{"formula": "Al2Fe3", "sg": "Fdd2", "case": "-2.4% biaxial strain in the (010) plane, other dimensions held", "xc": "r2SCAN", "total magnetic moment per atom [μB per atom]": 1.35}
{"formula": "Rh4MnLa2Ge3", "sg": "P-4m2", "xc": "r2SCAN", "per-atom electron population of the occupied La(5d) states": 2.1, "lanthanum 5d band centre (filled states only, Fermi level at zero) [eV]": -2.62, "per-atom electron population of the occupied La(4f) states": 0.2, "lanthanum 4f band centre (filled states only, Fermi level at zero) [eV]": -1.95, "per-atom electron population of the occupied Mn(3d) states": 5.5, "manganese 3d band centre (filled states only, Fermi level at zero) [eV]": -3.05}
{"formula": "AlAu2", "sg": "Pnma", "xc": "r2SCAN", "average atomic basin volume of gold from Bader analysis [Å^3]": 21.8, "average atomic basin volume of aluminum from Bader analysis [Å^3]": 6.4}
{"formula": "ScTe4", "sg": "P4/mcc", "xc": "r2SCAN+rVV10", "incompressibility [GPa]": 30}
{"formula": "Ba2Pd3PtSb4", "sg": "P-4m2", "xc": "r2SCAN", "interband ε2 at 3 eV": 8.2, "interband ε2 at 5 eV": 7.7}
{"formula": "Mo5W6V", "sg": "Immm", "xc": "r2SCAN", "real part of the dielectric function at 633 nm": 0.99, "dielectric loss factor ε″ at 633 nm wavelength": 25}
{"formula": "CuRhLa3", "sg": "P21/c", "xc": "r2SCAN", "ΔHf [eV/atom]": -0.41}
{"formula": "CuPt4Y", "sg": "F-43m", "xc": "r2SCAN", "Y 4d contribution to N(EF) in states per eV per Y atom": 0.52, "Pt 5d contribution to N(EF) in states per eV per Pt atom": 0.63, "Cu 3d contribution to N(EF) in states per eV per Cu atom": 0.065}
{"formula": "ilmenite NiTiO3", "sg": "R-3", "case": "Ba substituting for Ti, 1 in 8", "xc": "r2SCAN+rVV10", "remark": "not the ground state", "total spin moment ms of the cell [μ_B]": 14, "maximum atom-resolved spin moment [μ_B]": 1.647}
{"formula": "MgPoB2O6", "sg": "R-3", "xc": "r2SCAN", "ΔE(VB1–VB2) [eV]": 0.85}
{"formula": "HfAgYS4", "sg": "Imma", "xc": "r2SCAN", "Frohlich constant for electrons": 1.14, "electron polaron binding energy Ep [meV]": 39, "electron polaron mass [m₀]": 0.48, "Fröhlich α (holes)": 1.36, "polaronic binding energy of a hole [meV]": 47, "hole effective mass including the polaron correction [m₀]": 0.68}
{"formula": "MoFeO4F", "sg": "P4/nmm", "xc": "r2SCAN+U", "Pugh's ductility index (B/G)": 2.18, "longitudinal wave speed cL [km s⁻¹]": 6.28, "vt [km s⁻¹]": 3.35, "mean sound speed [km s⁻¹]": 3.74, "θD [K]": 467, "minimum lattice thermal conductivity [W m-1 K-1]": 1.3}
{"formula": "CoCr3", "sg": "Pm-3n", "case": "-1.6% uniaxial strain along [001]", "xc": "r2SCAN", "remark": "doubtful", "orbital moment of the most magnetic element [μ_B]": 0.062, "E(ε) − E(0) [meV per atom]": 4.280, "σ_uniaxial (tensile > 0) [GPa]": -7.569}
{"formula": "Ga2RuMg8", "sg": "C2/m", "xc": "r2SCAN", "electronic DOS at the Fermi energy [per eV per atom]": 0.39}
{"formula": "ScHSe", "sg": "P-6m2", "xc": "r2SCAN", "convex hull distance ΔE_hull [meV per atom]": 0.0, "cohesive energy per atom [eV/atom]": 4.38, "mass per unit volume [g/cm3]": 4.98}
{"formula": "Au2BaSiSe3S", "sg": "P1", "xc": "r2SCAN+rVV10", "effective mass of holes at an angle of 9° to [01−1] [m₀]": 0.26, "effective mass of holes at an angle of 10° to [1−1−1] [m₀]": 0.43, "effective hole mass along a direction 6° from the a axis [m₀]": 1.6}